r2SCAN gives Co5Ru (Amm2) an energy above the ground-state hull of 125 meV/atom, a cohesive energy of 4.86 eV atom⁻¹, a total density of states (TDOS) at E_F of 0.80 per eV per atom, an unrenormalised electronic heat capacity coefficient of 11.28 mJ/(mol K²) and a crystal density of 9.72 g/cc.
r2SCAN gives Ni12Sn3Te (P4/mmm) an energy above the ground-state hull of 61 meV/atom, a cohesive energy of 4.32 eV atom⁻¹, a total density of states (TDOS) at E_F of 0.47 per eV per atom, an unrenormalised electronic heat capacity coefficient of 17.8 mJ/(mol K²), a crystal density of 9.79 g/cc and a ΔE_f with SOC of -0.072 eV atom⁻¹.